Simulation summary

copper magnesium nickel oxide (CuMgNiO3) (Cm, monoclinic), start: HSE06 by spin-polarised G₀W₀@HSE06 (with r2SCAN+U's spin-orbit coupling added) => margin from the conduction edge up to the lowest empty d level by G0W0 from HSE06 with spin-orbit coupling 0.00 eV